Calculated properties

| Crystal | Symmetry | Case | Method | Remark | Theoretical largest gap near E_F [eV] | Theoretical HOMO-LUMO gap [eV] |
|---|---|---|---|---|---|---|
| Be₂Zn₃SSe₄ | I4̄m2 | neutral Se self-interstitial (Seᵢ), 50-atom cell | r²SCAN+rVV10 | - | 2.472 | 2.472 |
| Ga₇AlSe₆S₂ | P3m1 | Bi replacing S (Bi_S) (next to 3 Ga), 1 in 6 | r²SCAN+D4 | - | 0.955 | 0.000 |
| La₃ScO₆ | Amm2 | neutral Sc-on-La antisite defect (Sc_La) (site 2 of 2), 30-atom cell | r²SCAN+D3(BJ)-ATM | - | 3.851 | 3.851 |
| cubic RbNiF₃ | - | Fe replacing Ni (Fe_Ni), 1 in 6 | r²SCAN-L | doubtful: the run may have ended in a false, metastable or unconverged electronic or spin state | 2.182 | 0.000 |